r2SCAN+rVV10 gives Imma Ca3GeO (121) with a Pm-3m SrTiO3 (110) overlayer a work of separation W_sep of 1.09 J/m^2 and a minimum distance across the interface d_min of 2.28 Å.
r2SCAN+rVV10 gives the Ge3As2P (2 0 -1) surface (C2/m, No. 12) (terminated by P over 2 As, from the bulk band edges) a surface electron affinity of 4.15 eV.
r2SCAN+rVV10 predicts that C12H14O4S (P21, No. 4) has an EFG tensor eigenvalue Vzz for S of -1.96 ×10²¹ V/m², an electric field gradient asymmetry η at the sulfur nucleus of 0.37, a modulus of the sulfur nuclear quadrupole coupling e²Qq/h of 3.28 MHz and a highest S NQR frequency of 1.68 MHz.
HSE06 with spin-orbit coupling gives rock-salt LaSb (Fm-3m) (on the r2SCAN+rVV10 structure) a calculated band gap Eg of 0.00 eV. Experiment gives it a band gap of 0 eV (NaCl type, a metal, no gap).
LDA predicts that Ag substituting for Si in NiSi2 (Fm-3m) (1 in 16) (remark: doubtful: it includes the strain energy of another functional's geometry) has a substitution energy E_sub of 0.62 eV.
r2SCAN predicts that SrAlGaS2Se2 (Ama2, No. 40) has a mass density of 3.780 g/cm3, an average distance from each atom to its closest neighbor of 2.437 Å, a lattice parameter along the a axis of 10.84 Å, a lattice parameter b of 10.75 Å, a c of 6.127 Å and an avg. distance from Ga to its 4 NNs of 2.357 Å.
r2SCAN predicts that Ti4Ga2CN (P-3m1, No. 164) has a C11 of 311 GPa, a C12 of 63.4 GPa, a C13 of 97.8 GPa, a C33 of 289 GPa, a C44 of 125 GPa and a C14 of 1.8 GPa.
r2SCAN gives CoNi3P2 (Ibam, No. 72) an interband ε2 at 0.5 eV of 41, an interband ε2 at 0.75 eV of 30, an interband ε2 at 1 eV of 35, an interband ε2 at 1.25 eV of 28, an interband ε2 at 1.5 eV of 19 and an interband ε2 at 2 eV of 16.